LiYBr<sub>2</sub>Cl<sub>2</sub> (I-4) was studied in r2SCANh, where its magnetic moment per formula unit equals 0.00 μB. arsenopyrite-type rhodium diantimonide was studied in DFT-PBE, where its magnetic moment per formula unit equals 0.00 μB. Within DFT (r2SCAN), C49 HfSi2 (Cmcm) is found to have a magnetic moment per formula unit of 0.00 μB. WOsPt (Pnma) was studied in DFT (r2SCAN), where its magnetic moment per formula unit equals 0.00 μB. Within rVV10, ScVO<sub>2</sub>Cl<sub>2</sub> (Pmm2) (remark: other calculations of this phase find no net moment) is found to have a magnetic moment per formula unit of 2.00 μB. TlPb<sub>6</sub>Bi<sub>3</sub> (R-3m) was studied in r2SCAN+rVV10, where its magnetic moment per formula unit equals 0.00 μB. Ni<sub>12</sub>AlAgCu<sub>2</sub> (P-1) was studied in hybrid DFT (HSE06) (remark: another spin order may be lower), where its magnetic moment per formula unit equals 9.24 μB. Within PBE+D3, cubic perovskite KMnF3 (Pm-3m) (remark: in its own antiferromagnetic order) is found to have a magnetic moment per formula unit of 0.00 μB. CdI2-type manganese iodide was studied in vdW-DF-cx (remark: in its own antiferromagnetic order), where its magnetic moment per formula unit equals 0.00 μB. Mg3Be4ON4 (R-3m) was studied in DFT (r2SCAN), where its magnetic moment per formula unit equals 0.00 μB. VSn<sub>3</sub>SSe<sub>7</sub> (Cm) was studied in HSE03 (remark: another spin order may be lower), where its magnetic moment per formula unit equals 0.99 μB. Within DFT (r2SCAN), LaMg2Ni (Cmcm) is found to have a magnetic moment per formula unit of 0.00 μB. NaBiS2 (C2/c) was studied in r2SCANh, where its magnetic moment per formula unit equals 0.00 μB. antimony(III) oxide (R32) was studied in DFT (r2SCAN), where its magnetic moment per formula unit equals 0.00 μB. CaCu<sub>3</sub>Ga<sub>2</sub>Nb<sub>2</sub>O<sub>12</sub> (Pn-3) was studied in DFT (r2SCAN), where its magnetic moment per formula unit equals 0.00 μB. Mn<sub>2</sub>(CN<sub>2</sub>)S (P-6m2) was studied in DFT (r2SCAN), where its magnetic moment per formula unit equals 0.00 μB. Within DFT (r2SCAN), CsZnAlSe3 (Pm) is found to have a magnetic moment per formula unit of 0.00 μB. Within DFT (r2SCAN), Y<sub>2</sub>Mg<sub>4</sub>C<sub>3</sub>Se (P2/c) is found to have a magnetic moment per formula unit of 0.00 μB. MnPtO<sub>4</sub> (Pnc2) was studied in r2SCAN+U, where its magnetic moment per formula unit equals 0.00 μB. Within r2SCAN+D4, CdI2-type titanium ditelluride is found to have a magnetic moment per formula unit of 0.00 μB. Within r2SCAN+U, CaMgMnCl<sub>6</sub> (P4<sub>2</sub>nm) is found to have a magnetic moment per formula unit of 0.00 μB. Within DFT-PBE, Mg<sub>3</sub>Cu<sub>2</sub>O<sub>5</sub> (Immm) (remark: another spin order may be lower) is found to have a magnetic moment per formula unit of 2.00 μB. Sr<sub>4</sub>HgCdSn<sub>2</sub> (R-3m) was studied in DFT (r2SCAN), where its magnetic moment per formula unit equals 0.00 μB. Within DFT (r2SCAN), Mn<sub>3</sub>FeNi<sub>6</sub> (C2/m) is found to have a magnetic moment per formula unit of 9.45 μB. Within DFT (r2SCAN), Cu<sub>4</sub>Zn<sub>3</sub>Ga (P4/mmm) is found to have a magnetic moment per formula unit of 0.00 μB. europium oxybromide (P4/nmm) was studied in r2SCAN+D3(BJ), where its magnetic moment per formula unit equals 6.00 μB. Within DFT (r2SCAN), MgScS<sub>2</sub> (R-3m) is found to have a magnetic moment per formula unit of 0.00 μB. PbCl2-type ThS2 (Pnma) was studied in hybrid DFT (HSE06), where its magnetic moment per formula unit equals 0.00 μB. Within r2SCAN+U, Ni<sub>2</sub>F<sub>5</sub> (C2/c) is found to have a magnetic moment per formula unit of 0.00 μB. Within hybrid DFT (HSE06), Tl<sub>2</sub>HfO<sub>2</sub>F<sub>2</sub> (Cmmm) is found to have a magnetic moment per formula unit of 0.00 μB. SnReS<sub>4</sub> (C2/m) was studied in LDA+SOC, where its magnetic moment per formula unit equals 0.29 μB. Within hybrid DFT (HSE06), sodium triniobate (Pmmn) is found to have a magnetic moment per formula unit of 0.00 μB.